According to DFT-r2SCAN, GaAuCu [I4mm] has a volume-normalized absorption cross section of a small nanosphere in water (400–700 nm) of 19 μm²/μm³ and a volume-normalized absorption cross section of a small nanosphere in water (700–1350 nm) of 2.3 μm²/μm³.
According to DFT-r2SCAN, AuPt6B3 [P1] has a volume-normalized absorption cross section of a small nanosphere in water (400–700 nm) of 15 μm²/μm³ and a volume-normalized absorption cross section of a small nanosphere in water (700–1350 nm) of 5.0 μm²/μm³.